First-principles data

Task: estimate the r2SCAN meta-GGA result for ordered Mg$_{0.25}$Zn$_{0.5}$Hg$_{0.25}$Te in Pm.
Answer: mean distance d$_{avg}$ of the 4 nearest atoms from the Zn site 2.684 Å